crystal  space group  system  functional  remark  result
tetragonal YCuSbO  P4/nmm  -  r²SCAN  -  number of electrons in occupied 5p states per Sb atom 4.0; DOS-weighted average of E − EF over occupied Sb 5p states -2.71 eV; number of electrons in occupied 2p states per O atom 4.9; DOS-weighted average of E − EF over occupied O 2p states -4.66 eV
orthorhombic HfPt6Al  Amm2  -  PBEsol  -  enthalpy of formation -0.9 eV atom⁻¹
brownmillerite Ca2Al2O5  -  -  r²SCAN  -  Ca a-axis RMS displacement at 298 K 0.066 Å; rms displacement of Ca along the b axis at 298 K 0.074 Å; square root of the c-axis mean-square displacement (MSD) of Ca at 298 K 0.084 Å; Al a-axis RMS displacement at 298 K 0.077 Å; rms displacement of Al along the b axis at 298 K 0.060 Å; square root of the c-axis mean-square displacement (MSD) of Al at 298 K 0.060 Å
orthorhombic NdNiGa4  Cmcm  -  r²SCAN  -  K0 91 GPa
monoclinic CaB12H12  C2/c  -  HSE06  -  calculated band gap Eg 6.4 eV
monoclinic KHgCdCl5  C2/c  -  r²SCAN+rVV10  -  enthalpy of formation -1.4 eV atom⁻¹
monoclinic Sc2Ti2O7  C2/m  temperature: 600 K  r²SCAN  -  lattice heat conductivity 3.6 W/m-K; κL (isotopically pure) 3.6 W/m-K; lattice thermal conductivity at a grain size of 100 nm 3.0 W/m-K; lattice thermal diffusivity (D_lat) 1.2 mm²/s; volumetric heat capacity at constant volume 2.90 MJ/(m³ K); heat-capacity-weighted anharmonic phonon linewidth as a percentage of frequency 6.7
BaSrZnTeO6  F-43m  -  r²SCAN0+SOC  -  calculated band gap Eg 4.5 eV
scheelite-type NaBiW2O8  I-4  -  r²SCAN  -  single-crystal elastic constant C16 17.4 GPa
tetragonal BiFeO4  I41md  (100)-oriented surface, top layer O, then BiFeO2  r²SCAN  -  local magnetic moment of the topmost Fe atoms 2.81 Bohr magnetons
Ba2Sn6Bi  P-3m1  -  r²SCAN  -  modulus of elasticity in shear 10.7 GPa; Young's modulus (Y) 29.7 GPa; Poisson's ratio 0.38; mass density 6.82 g/cc; hydrostatic bulk modulus 42.0 GPa; A^U 1.2
hexagonal YbAgBi  P63mc  -  r²SCAN+rVV10  -  electric field gradient Vzz at Ag 1.54 ×10²¹ V/m²; electric field gradient asymmetry η at the silver nucleus 0.00; electric field gradient Vzz at Bi -0.66 ×10²¹ V/m²; electric field gradient asymmetry η at the bismuth nucleus 0.00; magnitude of e²qQ/h at the Bi site 6.78 MHz; highest Bi NQR frequency 1.13 MHz
trigonal GeGaSbSe  P3m1  ultrathin sheet, 2L  rVV10  -  cleavage energy 0.4 J/m^2
orthorhombic Cu6Zn5Si  Cmmm  -  r²SCAN  -  electric field gradient Vzz at Si -0.23 ×10²¹ V/m²; electric field gradient asymmetry η at the silicon nucleus 0.25
rhombohedral BiScSe3  R3m  mobile electrons  r²SCAN + SOC  The undoped crystal's own electrons and holes change the coefficient by 10 μV/K or more up to 10¹⁸ per cm³ at 600 K and up to 10¹⁹ at 900 K, and the second set's often at heavier doping and lower temperature too. Those values hang on the gap, and on giving electrons and holes the same relaxation time. r2SCAN usually makes a gap too narrow. HSE06 gives these bands a gap of 0.65 eV  thermoelectric power at 300 K and a carrier density of 1e+18 cm⁻³ -396 μV K⁻¹; thermoelectric power at 300 K and a carrier density of 1e+19 cm⁻³ -204 μV K⁻¹; thermoelectric power at 300 K and a carrier density of 1e+20 cm⁻³ -78 μV K⁻¹; thermoelectric power at 300 K and a carrier density of 1e+21 cm⁻³ -10 μV K⁻¹
hexagonal Sr3AuGa3Ge2  P-62m  -  r²SCAN  -  magnitude of e²qQ/h at the Ga site 17.7 MHz; highest Ga NQR frequency 8.86 MHz; electric field gradient Vzz at Ge -19.2 ×10²¹ V/m²; electric field gradient asymmetry η at the germanium nucleus 0.00; magnitude of e²qQ/h at the Ge site 91.1 MHz; highest Ge NQR frequency 15.2 MHz